Computed values

Stillinger-Weber (force field) predicts that ZnCd5Se2Te4 (space group P3m1) has a lowest zone-centre optic mode frequency (negative when imaginary) of 26.31 cm⁻¹.
r2SCAN meta-GGA gives CuPd4La2Si3 (space group P-4m2) a width of the photon-energy range with hyperbolic dispersion of 0.00 eV and a mean imaginary part of the interband dielectric function from 800 to 2500 nm of 32.
r²SCAN+rVV10 gives a neutral O vacancy in SrBi2O4 (space group C2/m) (site 4i at 0.21 0 0.85, O-rich) a formation energy of the unrelaxed defect of 4.08 eV and a ΔM_tot of 0.0 Bohr magnetons.
r²SCAN+rVV10 gives the orthorhombic LaRh(010)/tetragonal TaO2(110) interface a work of separation of 1.83 J/m^2, a minimum atom–atom distance between film and substrate of 2.40 angstrom and a ΔΦ (LaRh relative to TaO2) of -0.85 eV.
PET-OMAD-S (machine-learned potential) predicts that a Nb substitutional on Ta (NbTa) in CoTa2 (space group I4/mcm) (1 of 16 replaced) has a substitution energy E_sub of 0.2 eV.
r²SCAN+rVV10 gives CrAlPtSe4 (space group P2/m) a mass density of 6.39 g cm⁻³, a formation energy ΔEcp relative to the most competing phases of 61 meV per atom, a cohesion energy of 4.22 eV/atom and a DOS(EF) of 0.18 per eV per atom.
r²SCAN+U gives Li4NiCo3P4O16 (space group Pm) a 3d orbital population per Ni atom (occupied states) of 8.2, an occupied Ni 3d band center relative to the valence band maximum of -3.09 eV, a 3d orbital population per Co atom (occupied states) of 7.2, an occupied Co 3d band center relative to the valence band maximum of -2.59 eV, a 3p orbital population per P atom (occupied states) of 1.1 and an occupied P 3p band center relative to the valence band maximum of -6.17 eV.
r2SCAN meta-GGA predicts that CdHg2MgS4 (space group I-42m) has a Fröhlich effective mass for holes of 0.66 mₑ and a me* (Fröhlich model) of 0.14 mₑ.
r2SCAN meta-GGA gives Ca2Pt4CuSb3 (space group P-4m2) a density of states at the Fermi level of 0.39 per eV per atom.
r²SCAN with HSE06 band edges predicts that a Cr substitutional on Sb (CrSb) in Na3SbO3 (space group I-43m) has a ZPL position for electron capture by a center of charge +1 of 2.88 eV, a Franck–Condon relaxation energy on electron trapping by the +1 charge state of 0.95 eV, an avg. phonon energy (e⁻ capture at q = +1) of 79 meV, a S (Huang–Rhys, lower bound) for e⁻ capture at q = +1 of 12.1, a classical ΔEb for nonradiative electron capture at charge +1 of 0.98 eV and an Eem (radiative e⁻ capture, initial charge +1) of 1.93 eV.
r²SCAN+rVV10 with HSE06 band edges gives a vacant Si site (VSi) in InSiSe3 (space group P-31m) (remark: further charges may be stable) an emission bandwidth at room temperature for hole capture by a center of charge 0 of 0.34 eV.
r2SCAN meta-GGA gives CoSnCl2F4 (space group P-1) (remark: doubtful: it relaxed to a cell whose proportions differ from the given one's by over 8%) an average electron effective mass of 1.23 mₑ.
HSE06 hybrid DFT predicts that an O substitutional on As (OAs) in Ga3AgAs2Se2 (space group P-4m2) has an ε(+/0) − Ev of 0.84 eV and an Ec − ε(+/0) of 0.11 eV.
r2SCAN meta-GGA gives La3MnC3 (space group Cmcm) a 5d orbital population per La atom (occupied states) of 2.0, a 4f orbital population per La atom (occupied states) of 0.2, a normalized first moment of the occupied La 4f projected density of states about EF of -2.05 eV, a 3d orbital population per Mn atom (occupied states) of 5.7, a normalized first moment of the occupied Mn 3d projected density of states about EF of -2.68 eV and a 2p orbital population per C atom (occupied states) of 3.2.
r2SCAN meta-GGA gives Y2CoPtAl4 (space group Amm2) a second-order elastic constant C11 of 162 GPa, a second-order elastic constant C12 of 91.9 GPa, a second-order elastic constant C13 of 57.4 GPa, a second-order elastic constant C22 of 185 GPa, a second-order elastic constant C23 of 66.7 GPa and a second-order elastic constant C33 of 138 GPa.
Stillinger-Weber (force field) predicts that ZnHg3S2Te2 (space group Pmm2) (under biaxial strain of +2.4% in the (001) plane, other dimensions fixed) has a lowest zone-centre optic mode frequency (negative when imaginary) of 41.42 cm⁻¹.